Task: estimate the r²SCAN result for Co5Ir in P-62m, hexagonal.
Answer: conventional cell volume (Z = 1) 68.40 Å³ and volume per atom 11.40 Å³

Q: What does r2SCANh give for Bi2Si3O9 in P63/m, hexagonal?
A: The conventional cell volume (28 atoms) is 383.6 Å³.

Task: estimate the r2SCAN+rVV10 result for YBiTe3 in R3m, rhombohedral.
Answer: conventional cell volume (hexagonal axes, 15 atoms) 517.6 Å³

Q: What does HSE give for Sr2Ag2Se3 in C2/m?
A: The conventional cell volume is 728.3 Å³ and the number of atoms in the cell is 28.

Q: What does r²SCAN give for CrFe2Al in P4/mmm, tetragonal (remark: doubtful)?
A: The conventional cell volume (4 atoms) is 44.49 Å³ and the volume per atom is 11.12 Å³.

Task: estimate the rev-vdW-DF2 result for ZrHfSe2Te2 in P2/m, monoclinic.
Answer: conventional cell volume 170.8 Å³ and number of formula units Z 1

Q: What does MACE-MPA-0 (machine-learned potential) give for PtPd5 in P-62m, hexagonal?
A: The conventional cell volume (Z = 1) is 93.44 Å³ and the volume per atom is 15.57 Å³.

Q: What does GGA-PBEsol give for PbRuO3S in Amm2, orthorhombic?
A: The conventional cell volume (12 atoms) is 174.3 Å³.

Q: What does DFT-LDA give for Ga3PBi2 in Imm2?
A: The conventional cell volume (Z = 2) is 317.1 Å³.

Task: estimate the LAK result for GaNbO4 in F-43m.
Answer: conventional cell volume (24 atoms) 620.9 Å³

Q: What does r2SCAN+rVV10 give for Na2CuAlP2 in Ibam, orthorhombic?
A: The conventional cell volume is 425.8 Å³, the number of formula units Z is 4 and the volume per atom is 17.74 Å³.

Task: estimate the AM05 result for Pb2Sb2O4ICl in Amm2, orthorhombic.
Answer: conventional cell volume 413.7 Å³, number of atoms in the cell 20 and volume per atom 20.68 Å³

Task: estimate the PET-MAD-S 1.6 (machine-learned potential) result for TiMoCAs in P63mc, hexagonal.
Answer: conventional cell volume 105.4 Å³ and number of atoms in the cell 8

Task: estimate the SevenNet-0 (machine-learned potential) result for FeSb in P63/mmc.
Answer: conventional cell volume 69.89 Å³, number of formula units Z 2 and volume per atom 17.47 Å³

Task: estimate the HISS result for BaMgAg2In in I-4m2, tetragonal.
Answer: conventional cell volume (10 atoms) 272.3 Å³

Q: What does r²SCAN give for Li2CrTi3N6 in Pm?
A: The conventional cell volume is 129.8 Å³ and the number of atoms in the cell is 12.

Q: What does r²SCAN give for YMnNiGe2 in F222, orthorhombic (remark: doubtful)?
A: The conventional cell volume (20 atoms) is 338.5 Å³.

Task: estimate the r²SCAN result for Cs3InH6 in C2/m.
Answer: conventional cell volume 880.8 Å³ and number of formula units Z 4

Task: estimate the MACE-MPA-0 (machine-learned potential) result for Pd2CuAgSn8 in I4/mmm, tetragonal.
Answer: conventional cell volume 583.9 Å³ and number of atoms in the cell 24

Task: estimate the PBE+U result for Mn2Zn2OF6 in Fd-3m.
Answer: conventional cell volume (88 atoms) 1099 Å³ and volume per atom 12.49 Å³

Q: What does r2SCAN+U+rVV10 give for MnInCl3 in C2/m, monoclinic?
A: The conventional cell volume (20 atoms) is 557.2 Å³.

Q: What does GGA-PBEsol give for TlSrSCl in R3m, rhombohedral?
A: The conventional cell volume (hexagonal axes, Z = 3) is 359.2 Å³ and the volume per atom is 29.93 Å³.

Q: What does HSE give for LiU3O8 in P-6?
A: The conventional cell volume (Z = 1) is 170.5 Å³.

Q: What does r²SCAN give for CdSb2 in Pna21, orthorhombic?
A: The conventional cell volume (12 atoms) is 432.1 Å³.